DFT results

When C2/m NiPS3(001) on P63/mmc WSe2(0001) is calculated with r2SCAN+rVV10, the work of separation is 0.33 J/m², the shortest distance across is 3.69 Å and the interface dipole is -0.09 eV.